First-principles data

With PET-OMat-S+D3(BJ) (machine-learned potential), we obtain for InGa<sub>2</sub>Te<sub>3</sub> [#8] (remark: without LO-TO splitting) a highest-frequency Γ mode without LO–TO splitting of 264 cm-1.
Calculations on Cs2TaNbO6 [Amm2] with PBEsol (remark: without LO-TO splitting) yield a highest-frequency Γ mode without LO–TO splitting of 781 cm-1.
With HSE06, we obtain for ZrRu<sub>4</sub>Ga<sub>3</sub> [#123] (remark: without LO-TO splitting) a highest-frequency Γ mode without LO–TO splitting of 261 cm-1.
With PET-OMat-S (machine-learned potential), we obtain for AuBe5-type UNi<sub>5</sub> (+1.5% equibiaxial strain in (111)) (remark: without LO-TO splitting) a highest-frequency Γ mode without LO–TO splitting of 384 cm-1.